Calculated properties

r²SCAN gives Ca3Ta5O15 [P4/mbm] a D$_{calc}$ of 7.05 g/cm3, a formation energy with respect to competing phases of 102 meV per atom, an E$_{coh}$ of 7.02 eV atom⁻¹ and a total DOS at the Fermi energy of 0.11 per eV per atom.
r2SCAN+rVV10 predicts that Nb2Te9 [P-1] has an energy above the convex hull of 19 meV per atom, an E$_{coh}$ of 3.61 eV atom⁻¹, a D$_{calc}$ of 6.13 g/cm3 and an E$_{form}$ (SOC) of -0.325 eV atom⁻¹.
r²SCAN predicts that Ca$_3$Rh$_2$In$_2$ [Pbcm] has a nearest-neighbour Rh–In distance of 2.67 Å, a nearest-neighbour Ca–Rh distance of 2.94 Å and a nearest-neighbour Ca–In distance of 3.14 Å.
r²SCAN gives MgZrPt2Sb2 [I-42d] (at 600 K) a frequency ω at which the normalized cumulative κ$_L$ of 100 nm grains reaches 50% of 55 1/cm and a frequency ω at which the normalized cumulative κ$_L$ of 100 nm grains reaches 90% of 100 1/cm.
HSE06+BSE gives C$_6$H$_4$F$_4$Br$_2$P$_2$ [P$\bar{1}$] a binding energy of the lowest Q = 0 exciton of 1.763 eV and an energy of the lowest optically active exciton of 2.123 eV.
r²SCAN gives ZnSiAsP [Cc] (at T = 600 K) a frequency ω at which the normalized cumulative κ$_L$ of 100 nm grains reaches 50% of 68 1/cm and a frequency ω at which the normalized cumulative κ$_L$ of 100 nm grains reaches 90% of 171 1/cm.
r2SCAN+rVV10 gives CdAlBiTe [R3m] a constant-volume specific heat (Cv, 298 K) of 0.199 J/g·K.
PBEsol+DMFT gives CuS2C2O6Cl6 [P-1] a maximum PM-phase persistent d-shell moment of 0.963 μ_B and a largest equal-time local magnetic moment of any d shell of 0.987 μ_B.
r²SCAN predicts that a (100)-oriented surface of sodium metaantimonate (NaSbO$_3$) [C2/c] has a surface ionization potential of 5.65 eV.
r2SCAN+rVV10 gives RbTaSiS$_5$ [P$\bar{1}$] a dE_g/dP of -135 meV/GPa, a calculated volume deformation potential of the band gap a$_V$ of 2.87 eV, a calculated logarithmic volume derivative of the minimum direct bandgap of 2.87 eV and an incompressibility K of 21.3 GPa.
r²SCAN gives MnCuAuZn [F$\bar{4}$3m] an unscreened plasma energy of the conduction electrons of 7.49 eV, a lowest plasmon excitation energy of 12.50 eV, a −ε$_1$/ε$_2$ at 633 nm of 1.5, a solar-weighted absorptance of an optically thick sample of 31 %, a visible light transmittance of a 10 nm film of 52 % and an average interband ε₂ between 800 and 2500 nm of 11.
r²SCAN predicts that YAuIn$_2$ [Cmcm] has a principal EFG component V$_{zz}$ at the Y site of 2.66 ×10²¹ V/m², an asymmetry parameter η of the Y EFG tensor of 0.63, a principal EFG component V$_{zz}$ at the In site of 6.34 ×10²¹ V/m², an asymmetry parameter η of the In EFG tensor of 0.37, an absolute value of eQV_zz/h at the indium nucleus of 118 MHz and a highest nuclear quadrupole resonance frequency of indium of 19.5 MHz.
r2SCAN with HSE06 band edges predicts that an aluminum vacancy in ordered Sc$_{0.125}$Al$_{0.875}$N [Cm] (under growth conditions most conducive to the defect, on the 2a site at (0.51, 0, 0.01)) (remark: further charges may be stable) has a defect formation energy at mid-gap of 5.99 eV.
r²SCAN gives Ba2Ca2OSe2F2 [I4/mmm] a principal EFG component V$_{zz}$ at the Ba site of 5.91 ×10²¹ V/m², an asymmetry parameter η of the Ba EFG tensor of 0.00, an absolute value of eQV_zz/h at the barium nucleus of 33.7 MHz, a highest nuclear quadrupole resonance frequency of barium of 16.9 MHz, a principal EFG component V$_{zz}$ at the Ca site of -7.34 ×10²¹ V/m² and an asymmetry parameter η of the Ca EFG tensor of 0.02.
r2SCAN+rVV10 with HSE06 band edges gives the m-LaVO$_4$(001)/monoclinic Ta$_2$O$_5$(111) heterojunction a valence band offset of LaVO$_4$ with respect to Ta$_2$O$_5$ of -1.03 eV and a conduction band offset of LaVO$_4$ with respect to Ta$_2$O$_5$ of -0.594 eV.
r2SCAN, at 0 K, by one route predicts that ScGaO$_3$ [R3c] has a spontaneous polarisation of 108.9 μC/cm2.
r²SCAN gives HfTa$_4$Ir$_5$ [P4/mmm] a mean Hf Bader volume of 12.2 Å^3, a mean Ta Bader volume of 12.8 Å^3 and a mean Ir Bader volume of 19.4 Å^3.
r²SCAN gives Ca$_3$NiZn [C2/m] a color coordinate L* of 82, an a* coordinate in CIELAB color space of 0.00, a CIE b* of 5 and a C* value in CIELAB color space of 5.
HSE06+SOC predicts that conduction-band electrons in AgInTeSe [Cc] has a maximum PF/τ at 300 K of 1.1 ×10¹⁰ W/(m K² s), a maximum PF/τ at 600 K of 3.1 ×10¹⁰ W/(m K² s) and a maximum PF/τ at 900 K of 5.6 ×10¹⁰ W/(m K² s).
r²SCAN gives Fr$_2$Tl$_3$Pb [C2/c] a calculated band gap of 0.00 eV.
GGA-PBEsol predicts that Ni$_2$CuAl [P4/mmm] (remark: without LO-TO splitting) has a highest Γ-point phonon frequency of 331 1/cm.
HSE gives cupric molybdate-III ((010) in-plane biaxial strain of -1.5%) (remark: not the ground state) a maximum site-projected spin moment of 0.769 μ_B, a strain energy of 3.028 meV per atom and a mean in-plane stress (negative in compression) of -2.885 GPa.
mBEEF gives Y4Zn2MgAl [P4/mmm] (1 + 1 superlattice) a calculated band gap of 0.00 eV.
PET-OMat-S (machine-learned potential) gives KSc$_2$I$_6$ [P$\bar{3}$1m] a lowest optical phonon frequency at Γ (imaginary shown as negative) of 34.02 1/cm.